DFT results

formula; symmetry; method; result
Cs2AlH3F2; Amm2; r2SCAN; "volume of the unit cell 326.8 Å³; number of atoms in the cell 16"
AuGa6Ru5; Immm; PET-OMAD-S (machine-learned potential); "unit cell volume 328.0 Å³; number of formula units Z 2"
C11b NbSi2; -; LDA; "unit cell volume 85.93 Å³; number of formula units Z 2"
B2 LaMg; Pm-3m; HSE06; "unit cell volume 63.02 Å³; number of formula units Z 1"
CdN2Si; I-42d; r2SCAN; conventional cell volume (16 atoms) 189.1 Å³
Ga2Sb; P6_3/mmc; r2SCAN; "unit cell volume 131.8 Å³; number of atoms in the cell 6; volume per atom 21.97 Å³"
Co17Hf2; R-3m; r2SCAN; "unit cell volume (hexagonal axes) 679.4 Å³; number of atoms in the cell 57; volume per atom 11.92 Å³"
TiNbCN; P4/mmm; PET-OMat-S (machine-learned potential); volume of the conventional unit cell (4 atoms) 42.45 Å³